We ran r2SCAN+D3(BJ)-ATM on tetragonal SrTiN₂ (I-42d, tetragonal) and found that its formation energy per atom is -1.5 eV atom⁻¹.
We ran DFT-HSE06 on V_B in cubic BN and found that its E(+1/0) - E_VBM is 0.26 eV, its E_CBM - E(+1/0) is 5.54 eV, its E(0/-1) - E_VBM is 2.24 eV, its E_CBM - E(0/-1) is 3.55 eV, its E(-1/-2) - E_VBM is 2.86 eV and its E_CBM - E(-1/-2) is 2.93 eV.
When Na2NpHfN4 (P2/m) is calculated with DFT-r2SCAN, the B/G is 1.81, the speed of sound (longitudinal) is 4.99 km s⁻¹, the shear wave velocity is 2.82 km s⁻¹, the mean sound velocity vm is 3.14 km s⁻¹, the Debye temp. is 392 K and the κL,min is 1.0 W m-1 K-1.
We ran HSE06 + SOC on the interface of ZnTe with ZnₓCd₁₋ₓSe (x = 0.5), pseudomorphic on InP(001) and found that its conduction-band edge of Zn₀.₅Cd₀.₅Se above that of ZnTe is -1.27 eV, its valence-band edge of ZnTe above that of Zn₀.₅Cd₀.₅Se is 1.00 eV, its calculated band gap of ZnTe is 2.02 eV and its calculated band gap of Zn₀.₅Cd₀.₅Se is 1.75 eV.